[MACE-MPA-0 (machine-learned potential)] CaHfO6PbTi [#113]: cell volume = 256.9 Å³, number of atoms in the cell = 20
[hybrid DFT (HSE06)] NaK2Cl3 [I4/mmm]: unit cell volume = 349.5 Å³, number of formula units Z = 2, volume per atom = 29.13 Å³
[PBE+D3(BJ)] NaCl-type InTe: conventional cell volume (Z = 4) = 236.6 Å³, volume per atom = 29.57 Å³
[DFT (r2SCAN)] Cu3S2Se2Ta [#216]: unit-cell volume = 1389 Å³, number of atoms in the cell = 64, volume per atom = 21.70 Å³
[hybrid DFT (HSE06)] Ga2In2N5Y [#44]: cell volume = 283.9 Å³, number of atoms in the cell = 20
[SG4] In2Ta3Ti3 [#107]: volume of the unit cell (16 atoms) = 287.6 Å³, volume per atom = 17.98 Å³
[Stillinger-Weber (force field)] HgSe3Te3Zn5 [#156]: unit cell volume (Z = 1) = 316.3 Å³
[rev-vdW-DF2] CaCl2SSr [#10]: unit cell volume = 275.2 Å³, number of atoms in the cell = 10
[r²SCAN+SOC] BaBi2SSr3 [#107]: unit-cell volume (14 atoms) = 548.5 Å³, volume per atom = 39.18 Å³
[PET-OMat-S (machine-learned potential)] MgTi2O4 [Cmcm]: unit cell volume = 280.4 Å³, number of formula units Z = 4, volume per atom = 10.01 Å³
[r²SCAN+D3(BJ)] F6NO2V [#65]: unit-cell volume = 239.6 Å³, number of atoms in the cell = 20
[PBE+D3(BJ)] Sb2Te3 [#166]: unit cell volume (hexagonal axes) = 468.4 Å³, number of atoms in the cell = 15, volume per atom = 31.22 Å³